DFT results

We ran r2SCAN on RbZn4As3 (space group P4/mmm) (at 300 K) and found that its κL ∥ a (within one 100 nm grain) is 1.7 W/m-K, its κL along b in a single 100 nm grain is 1.7 W/m-K and its phonon thermal conductivity in the c direction inside one 100 nm grain is 0.45 W/m-K.
When K5CuPoO2 (space group P4/mmm) (at 300 K) is calculated with r2SCAN+rVV10, the κL ∥ a (within one 100 nm grain) is 1.3 W/m-K, the κL along b in a single 100 nm grain is 1.3 W/m-K and the phonon thermal conductivity in the c direction inside one 100 nm grain is 1.1 W/m-K.
We ran r2SCAN+U on AgCoO2 (space group P63/mmc) (at 600 K) and found that its κL ∥ a (within one 100 nm grain) is 30 W/m-K, its κL along b in a single 100 nm grain is 30 W/m-K and its phonon thermal conductivity in the c direction inside one 100 nm grain is 12 W/m-K.
We ran r2SCAN on yttrium oxyorthogermanate (space group C2/c) (for T = 600 K) and found that its κL ∥ a (within one 100 nm grain) is 1.8 W/m-K, its κL along b in a single 100 nm grain is 1.8 W/m-K and its phonon thermal conductivity in the c direction inside one 100 nm grain is 1.7 W/m-K.
When Cu2HgSnSe4 (space group Pmn2_1) (for T = 300 K) is calculated with r2SCAN+rVV10, the κL ∥ a (within one 100 nm grain) is 1.2 W/m-K, the κL along b in a single 100 nm grain is 0.80 W/m-K and the phonon thermal conductivity in the c direction inside one 100 nm grain is 1.0 W/m-K.
When RbLiHfS3 (space group Cmcm) (at 300 K) is calculated with r2SCAN, the κL ∥ a (within one 100 nm grain) is 2.9 W/m-K, the κL along b in a single 100 nm grain is 0.61 W/m-K and the phonon thermal conductivity in the c direction inside one 100 nm grain is 2.5 W/m-K.
When LiCaVO4 (space group Cmcm) (at 300 K) is calculated with r2SCAN, the κL ∥ a (within one 100 nm grain) is 4.5 W/m-K, the κL along b in a single 100 nm grain is 3.4 W/m-K and the phonon thermal conductivity in the c direction inside one 100 nm grain is 4.5 W/m-K.
We ran r2SCAN+U on dysprosium manganite (space group Pnma) (for T = 600 K) and found that its κL ∥ a (within one 100 nm grain) is 2.2 W/m-K, its κL along b in a single 100 nm grain is 3.1 W/m-K and its phonon thermal conductivity in the c direction inside one 100 nm grain is 2.4 W/m-K.